* Mn₂CrSe₃S [No. 8], at a temperature of 300 K: r2SCAN (remark: metallic, and in good metals electrons carry most of the heat; the lattice part leaves out scattering by electrons, so may be too high) lattice thermal conductivity 1.9 W/(m K), isotopically pure lattice thermal conductivity 1.9 W/(m K), lattice thermal conductivity in 100 nm grains 1.6 W/(m K), lattice thermal diffusivity 0.97 mm²/s, isochoric heat capacity 1.97 MJ/(m³ K), heat capacity weighted anharmonic linewidth percent of frequency 2.7
* Mg2LiAlSe4 [I-42m]: MACE-MPA-0+D3(BJ) (machine-learned potential) (remark: without LO-TO splitting) top optical phonon 361 cm-1
* cubic HfO₂(111) covered by trigonal La₂O₃(0001): r²SCAN+rVV10 work of separation 1.41 J/m², shortest distance across 1.95 Å, interface dipole -1.11 eV
* Zr₂NiAl₃ [No. 166]: r2SCAN quadrupole coupling size (Ni) 7.25 MHz, highest NQR line (Ni) 3.63 MHz, field gradient Vzz (Al) -1.06 ×10²¹ V/m², field gradient's asymmetry (Al) 0.80, quadrupole coupling size (Al) 3.76 MHz, highest NQR line (Al) 1.03 MHz